First-principles data

| Formula | Space group | System | Theory | Minimum optical phonon frequency ω_min at the Γ point (imaginary modes negative) [cm⁻¹] |
|---|---|---|---|---|
| trigonal Fe3Al2Pb | #164 | - | PET-OMat-S (machine-learned potential) | 133.3 |
| rhombohedral ordered CdS0.2Se0.2Te0.6 | #160 | -0.8% strain applied along the [0001] axis | r2SCAN meta-GGA | 21.10 |